ordered Ba0.5Sr0.5Zn (P4/mmm) by DFT (r2SCAN) -> Fermi-level density of states 0.67 per eV per atom
ordered Ba0.8Sr0.2Au (P4/mmm) by DFT (r2SCAN) -> Fermi-level density of states 0.78 per eV per atom
U2Pd2Sn (P4/mbm) by DFT (r2SCAN) -> Fermi-level density of states 1.00 per eV per atom
Nb12RhAu3 (Pmmm) by DFT (r2SCAN) -> Fermi-level density of states 1.32 per eV per atom
K2Mo3As3 (P-6m2) by r2SCAN+rVV10 -> Fermi-level density of states 0.35 per eV per atom
Sr3Pd3Al8 (Immm) by DFT (r2SCAN) -> Fermi-level density of states 0.28 per eV per atom
Ni8GeAs2 (C2/m) by DFT (r2SCAN) -> Fermi-level density of states 0.57 per eV per atom
MgNi2In (P4/mmm) by DFT (r2SCAN) -> Fermi-level density of states 0.58 per eV per atom
SrCaCu2Ga2 (P-3m1) by DFT (r2SCAN) -> Fermi-level density of states 0.65 per eV per atom
Mg5Zn4Sn (P4/mmm) by DFT (r2SCAN) -> Fermi-level density of states 0.38 per eV per atom
NbMnFeGa (F-43m) by DFT (r2SCAN) -> Fermi-level density of states 0.30 per eV per atom
Ca4LaPd5 (P4/mmm) by DFT (r2SCAN) -> Fermi-level density of states 0.32 per eV per atom